Simulation summary

PBEsol+DMFT run on ZrCo2P2 (P-3m1) finished: electronic heat capacity coefficient γ = 14.145 mJ/(mol K²)
r²SCAN run on Ca4Pt3Ge (Pmm2) finished: energy above hull = 74 meV/atom, cohesive energy = 4.56 eV/atom, states at Fermi level = 0.47 per eV per atom, unenhanced Sommerfeld coefficient = 8.88 mJ/(mol K²), density = 7.12 g/cm³, formation energy with spin-orbit coupling = -0.863 eV/atom
PBEsol+DMFT run on tetragonal La3Ni2N6 (I4/mmm), external pressure of 3 GPa finished: electronic heat capacity coefficient γ = 9.66 mJ/(mol K²)
r²SCAN run on hexagonal Y6AgGe2 (P-62m) finished: energy above hull = 66 meV/atom, cohesive energy = 4.49 eV/atom, states at Fermi level = 0.44 per eV per atom, unenhanced Sommerfeld coefficient = 9.36 mJ/(mol K²), density = 5.48 g/cm³
r²SCAN run on hexagonal CrN (P-6m2) finished: lowest optical phonon at the zone centre (negative if imaginary) = 591.7 cm⁻¹, mean linear thermal expansion coefficient at 300 K = 5.951 10⁻⁶/K, thermal expansion coefficient across the c axis at 300 K = 6.662 10⁻⁶/K, thermal expansion coefficient along the c axis at 300 K = 4.528 10⁻⁶/K, mean Grüneisen parameter at 300 K = 1.909, heat capacity at constant pressure at 300 K = 35.38 J/(mol K) [observed: CrN (Fm-3m): linear thermal expansion coefficient 9.4 10⁻⁶/K (film, industrial PVD coating), heat capacity 10.98 cal/(mol K) (293 K)]
r²SCAN run on AgSnNb2S4 (P-3m1) finished: energy above hull = 21 meV/atom, cohesive energy = 4.82 eV/atom, states at Fermi level = 0.22 per eV per atom, unenhanced Sommerfeld coefficient = 4.16 mJ/(mol K²), density = 5.57 g/cm³, formation energy with spin-orbit coupling = -0.962 eV/atom
PBEsol+DMFT run on tetragonal W4Ru (I4/mmm) finished: electronic heat capacity coefficient γ = 17.575 mJ/(mol K²)
PBEsol+DMFT run on HfTi2VSe8 (P2/m), sheet, 2 layers finished: electronic heat capacity coefficient γ = 55.09 mJ/(mol K²)
r²SCAN run on RhPt14Sb (Cmmm) finished: energy above hull = 26 meV/atom, cohesive energy = 5.52 eV/atom, states at Fermi level = 1.05 per eV per atom, unenhanced Sommerfeld coefficient = 39.7 mJ/(mol K²), density = 19.55 g/cm³, formation energy with spin-orbit coupling = -0.028 eV/atom
r2SCAN+rVV10 run on orthorhombic Y2GaSb (Cmcm) finished: energy above hull = 45 meV/atom, cohesive energy = 4.67 eV/atom, states at Fermi level = 0.30 per eV per atom, unenhanced Sommerfeld coefficient = 2.88 mJ/(mol K²), density = 5.71 g/cm³, formation energy with spin-orbit coupling = -1.046 eV/atom
r²SCAN run on monoclinic Sc4Sb2AsP (P2/m) finished: energy above hull = 29 meV/atom, cohesive energy = 4.78 eV/atom, states at Fermi level = 0.16 per eV per atom, unenhanced Sommerfeld coefficient = 2.96 mJ/(mol K²), density = 4.91 g/cm³, formation energy with spin-orbit coupling = -1.354 eV/atom
r²SCAN run on Sr2MgPt3Sn4 (P-4m2) finished: energy above hull = 56 meV/atom, cohesive energy = 4.31 eV/atom, states at Fermi level = 0.44 per eV per atom, unenhanced Sommerfeld coefficient = 10.4 mJ/(mol K²), density = 8.79 g/cm³, formation energy with spin-orbit coupling = -0.753 eV/atom
r²SCAN run on Y2Mg3Pd4 (P-3m1) finished: energy above hull = 78 meV/atom, cohesive energy = 3.98 eV/atom, states at Fermi level = 0.51 per eV per atom, unenhanced Sommerfeld coefficient = 10.71 mJ/(mol K²), density = 6.48 g/cm³
r2SCAN, harmonic run on orthorhombic LaRh3Sb2 (Pnma), element: Sb finished: ratio of the lowest phonon gap's upper edge to its lower (1 if there is no gap) by r2SCAN = 1.05, zero-point energy by r2SCAN = 23.3 meV per atom, vibrational entropy at 298 K by r2SCAN = 246.6 J/(mol K), mean frequency of Sb's vibrations by r2SCAN = 146 cm⁻¹, mean force constant of Sb by r2SCAN = 181 N/m, root-mean-square displacement of Sb along one axis at 0 K by r2SCAN = 0.0362 Å
r²SCAN run on monoclinic Y2HfZrN4 (P2/m) finished: energy above hull = 0.0 meV/atom, cohesive energy = 6.91 eV/atom, states at Fermi level = 0.22 per eV per atom, unenhanced Sommerfeld coefficient = 4.16 mJ/(mol K²), density = 8.03 g/cm³, formation energy with spin-orbit coupling = -1.975 eV/atom
r²SCAN run on monoclinic Li5RuO6 (C2/m) finished: energy above hull = 11 meV/atom, cohesive energy = 4.32 eV/atom, states at Fermi level = 0.31 per eV per atom, unenhanced Sommerfeld coefficient = 8.8 mJ/(mol K²), density = 3.83 g/cm³
r²SCAN run on tetragonal Sr2YAu2 (P4/mbm) finished: energy above hull = 98 meV/atom, cohesive energy = 3.55 eV/atom, states at Fermi level = 0.65 per eV per atom, unenhanced Sommerfeld coefficient = 7.70 mJ/(mol K²), density = 7.34 g/cm³, formation energy with spin-orbit coupling = -0.650 eV/atom
r²SCAN run on Fe3SnGe2 (P6/mmm) finished: energy above hull = 95 meV/atom, cohesive energy = 4.12 eV/atom, states at Fermi level = 0.37 per eV per atom, unenhanced Sommerfeld coefficient = 5.28 mJ/(mol K²), density = 7.62 g/cm³, formation energy with spin-orbit coupling = 0.044 eV/atom
r²SCAN run on orthorhombic LaYRu2Zn (Imm2) finished: energy above hull = 66 meV/atom, cohesive energy = 4.73 eV/atom, states at Fermi level = 0.53 per eV per atom, unenhanced Sommerfeld coefficient = 6.25 mJ/(mol K²), density = 7.97 g/cm³
r2SCAN+rVV10 run on orthorhombic Cr2Te2IBr (Pmm2) finished: energy above hull = 24 meV/atom, cohesive energy = 3.19 eV/atom, states at Fermi level = 0.17 per eV per atom, unenhanced Sommerfeld coefficient = 2.34 mJ/(mol K²), density = 5.55 g/cm³, formation energy with spin-orbit coupling = -0.611 eV/atom
r2SCAN+rVV10 run on C:H glass (19 at.% H, ρ = 2.819 g/cm³) (remark: a learned potential made the glass; the glass is under strong stress) finished: vibrational entropy at 300 K = 0.421 k_B per atom, zero-point energy = 204 meV/atom
r2SCAN, harmonic, at constant volume run on monoclinic TlNbO4 (P2/c) finished: harmonic heat capacity at 298 K by r2SCAN = 117.6 J/(mol K)
r²SCAN run on monoclinic Ba3Cu4Si2 (C2/m) finished: energy above hull = 47 meV/atom, cohesive energy = 3.68 eV/atom, states at Fermi level = 0.42 per eV per atom, unenhanced Sommerfeld coefficient = 9.00 mJ/(mol K²), density = 5.51 g/cm³
PBEsol+DMFT run on HfV2 (I4/mmm) finished: electronic heat capacity coefficient γ = 11.358 mJ/(mol K²) [observed: HfV2 (Laves phase, Fd-3m): Sommerfeld coefficient 65.1 mJ/(mol K²)]
r²SCAN run on orthorhombic CaAu2In5 (Immm) finished: energy above hull = 70 meV/atom, cohesive energy = 2.99 eV/atom, states at Fermi level = 0.30 per eV per atom, unenhanced Sommerfeld coefficient = 5.68 mJ/(mol K²), density = 8.71 g/cm³, formation energy with spin-orbit coupling = -0.387 eV/atom
r²SCAN run on tetragonal SrBe2N2 (I4/mcm) finished: lowest optical phonon at the zone centre (negative if imaginary) = 126.1 cm⁻¹, mean linear thermal expansion coefficient at 300 K = 9.277 10⁻⁶/K, thermal expansion coefficient along the c axis at 300 K = 24.47 10⁻⁶/K, mean Grüneisen parameter at 300 K = 1.246, heat capacity at constant pressure at 300 K = 78.90 J/(mol K), entropy at 298.15 K = 74.35 J/(mol K)
r²SCAN run on trigonal LaMgAuP2 (P3m1) finished: vibrational entropy (50 K) = 26.0 J/(mol K), vibrational entropy (100 K) = 65.0 J/(mol K), vibrational entropy (200 K) = 129.0 J/(mol K), vibrational entropy (298 K) = 173.0 J/(mol K), vibrational entropy (600 K) = 257.0 J/(mol K), vibrational entropy (1000 K) = 320.0 J/(mol K)
self-consistent phonons (a learned potential corrected by r2SCAN+rVV10, on DFT's structure as the potential relaxed it when warm) run on monoclinic GeIrSe (P2_1/c), temperature: 300 finished: vibrational entropy at 300 K by SCPH in a potential corrected to r2SCAN = 89.7 J/(mol K), temperature from which it is stable by SCPH in a potential corrected to r2SCAN = 0.0 K, anharmonicity σ, without zero-point motion, at 300 K by SCPH in a potential corrected to r2SCAN = 0.13
r²SCAN run on hexagonal MgWB4 (P6/mmm) finished: energy above hull = 46 meV/atom, cohesive energy = 6.00 eV/atom, states at Fermi level = 0.13 per eV per atom, unenhanced Sommerfeld coefficient = 1.86 mJ/(mol K²), density = 7.70 g/cm³, formation energy with spin-orbit coupling = -0.253 eV/atom
r²SCAN run on tetragonal BaHg2O2Cl2 (P4/mbm) finished: isochoric heat capacity (50 K) = 72.1 J/(mol K), isochoric heat capacity (100 K) = 112.7 J/(mol K), isochoric heat capacity (200 K) = 144.2 J/(mol K), isochoric heat capacity (298 K) = 158.2 J/(mol K), isochoric heat capacity (600 K) = 170.1 J/(mol K), isochoric heat capacity (1000 K) = 172.9 J/(mol K)
r²SCAN run on tetragonal Ta4FeRu3 (I4/mmm) finished: energy above hull = 44 meV/atom, cohesive energy = 7.23 eV/atom, states at Fermi level = 0.66 per eV per atom, unenhanced Sommerfeld coefficient = 12.48 mJ/(mol K²), density = 14.55 g/cm³, formation energy with spin-orbit coupling = -0.318 eV/atom
r²SCAN run on Zr7Rh3 (P63mc) finished: energy above hull = 0.0 meV/atom, cohesive energy = 6.15 eV/atom, states at Fermi level = 0.95 per eV per atom, unenhanced Sommerfeld coefficient = 22.3 mJ/(mol K²), density = 7.54 g/cm³